We ran DFT (r2SCAN) on Ba₂Ir₂Ga (space group C2/c, No. 15) and found that its permittivity at 633 nm (ε1) is 7.2 and its permittivity at 633 nm (ε2) is 18.

We ran hybrid DFT (HSE06) on the point defect Sb_Si in amorphous sodium-silicon-oxygen (22.2 at.% Na, 22.2 at.% Si and 55.6 at.% O) (remark: this method missed its lab check; a learned potential made the glass; HSE06 spreads holes too much in silica) and found that its standard deviation over sites of the vertical level above valence band (charge +1 to 0) is 0.24 eV, its standard deviation over sites of the vertical level above valence band (charge 0 to -1) is 0.53 eV and its standard deviation over sites of the vertical level above valence band (charge -1 to 0) is 0.25 eV.

When a (112) slab of SrAg₂Ge₂ (space group I4/mmm, No. 139) (Ge-terminated, with SrAg₂ beneath) is calculated with DFT (r2SCAN), the work function is 4.0 eV.

We ran DFT (r2SCAN) on AgPdF₅ (space group Immm, No. 71) and found that its colour CIELAB (L*) is 67, its colour CIELAB (a*) is -2, its colour CIELAB (b*) is -1 and its colour CIELAB (C*) is 2.

When TlNbV₂O₈ (space group Pnma, No. 62) is calculated with DFT (r2SCAN), the elastic constant (C11) is 32.1 GPa, the elastic constant (C12) is 9.0 GPa, the elastic constant (C13) is 7.5 GPa, the elastic constant (C22) is 129 GPa, the elastic constant (C23) is 26.2 GPa and the elastic constant (C33) is 51.3 GPa.

We ran DFT (r2SCAN) on NiIrCuSn (space group F4̄3m, No. 216) and found that its unscreened plasma energy of free electrons is 5.72 eV, its lowest plasmon is 13.93 eV, its plasmonic quality −ε1/ε2 at 633 nm is 0.13, its sunlight absorbed by an opaque piece is 40 %, its daylight through a 10 nm film is 31 % and its mean interband ε2 from 800 to 2500 nm is 24.

We ran DFT (r2SCAN) on Pr₂ThS₅ (space group Pnma, No. 62) (calculated at 300 K) and found that its median free path (heat carriers) is 44 nm, its median speed (heat carriers) is 2.3 km/s and its median lifetime (heat carriers) is 15 ps.

We ran DFT (r2SCAN) on TiSi₂O₆ (space group C2/c, No. 15) (calculated at 300 K) and found that its frequency below which heat is carried in 100 nm grains (50%) is 125 cm-1 and its frequency below which heat is carried in 100 nm grains (90%) is 347 cm-1.

When ZnSiSbAs (space group C2) (3 + 3 superlattice) is calculated with M06-2X, the calculated band gap is 3.2 eV.

We ran DFT (r2SCAN) on the (10-4) surface of CaAlF5 (space group P21/c) (ending in 2 F over CaAlF) and found that its filled surface states above valence top is 0.12 eV, its empty surface states below conduction bottom is 0.39 eV and its tensile surface stress averaged over directions is 0.2 N/m.

We ran DFT (r2SCAN) on Hf₂InAl (space group P4/mmm, No. 123) and found that its field gradient Vzz (Hf) is 13.5 ×10²¹ V/m², its field gradient's asymmetry (Hf) is 0.18, its quadrupole coupling size (Hf) is 1100 MHz, its highest NQR line (Hf) is 235 MHz, its field gradient Vzz (In) is -13.2 ×10²¹ V/m² and its field gradient's asymmetry (In) is 0.00.

When a nearest-neighbor v_In–Cd_In pair in cubic indium phosphide (space group F4̄3m, No. 216) is calculated with hybrid DFT (HSE06) (remark: Cd_In–v_In can rearrange into a lower defect; v_In can rearrange into a lower defect), the binding energy (positive if they attract) (Cd_In(-1) + v_In(-2) → Cd_In–v_In(-3)) is -0.36 eV.